Calculated properties

orthorhombic lanthanum scandate (space group Pnma, orthorhombic), point defect Cl_O, Wyckoff 4c, x = 0.47, y = 0.25, z = 0.6, in the chemical potential limit that most favors the defect
functional: r2SCAN with HSE06 band edges
remark: further charges may be stable
formation energy with Fermi level in mid gap: 0.88 eV

lithium ditungstate (space group P-1, triclinic), point defect Mg_Li, Wyckoff 2i, x = 0.14, y = 0.5, z = 0.77, growth conditions giving the defect its lowest formation energy
functional: r2SCAN with HSE06 band edges
remark: further charges may be stable
formation energy with Fermi level in mid gap: -0.30 eV

magnesium cyanamide (space group R-3m, rhombohedral), point defect Si_N, growth conditions giving the lowest defect formation energy
functional: r2SCAN with HSE06 band edges
remark: further charges may be stable
formation energy with Fermi level in mid gap: 7.77 eV

cubic antiperovskite K₃OI, point defect v_I, growth conditions giving the lowest defect formation energy
functional: r2SCAN+rVV10 with HSE06 band edges
formation energy with Fermi level in mid gap: 0.43 eV

ordered Ge₀.₃₁₂₅Si₀.₆₈₇₅ (space group Cm, monoclinic), point defect Sn_Ge, under growth conditions most conducive to the defect, on the 2a site at (0.87, 0, 0.06)
functional: r2SCAN with HSE06 band edges
formation energy with Fermi level in mid gap: 0.51 eV

spinel Y2MgS4 (space group Fd-3m), Al on Mg's site, in the growth that favours it most
functional: r2SCAN with HSE06 band edges
remark: further charges may be stable
formation energy with Fermi level in mid gap: -0.61 eV

W₂Ba₃O₉ (space group R-3m, rhombohedral), point defect v_O, Wyckoff site 18h, x = 0.16, y = 0.84, z = 0.56, growth conditions giving the lowest defect formation energy
functional: r2SCAN with HSE06 band edges
remark: further charges may be stable; By its imaginary polar vibration the perfect crystal would distort at 0 K, and these numbers are for the undistorted form
formation energy with Fermi level in mid gap: -1.22 eV

BaB2Se6 (space group Cmce), O on Se's site, site 8f at 0 0.1 0.36, in the growth that favours it most
functional: r2SCAN with HSE06 band edges
remark: further charges may be stable
formation energy with Fermi level in mid gap: 0.88 eV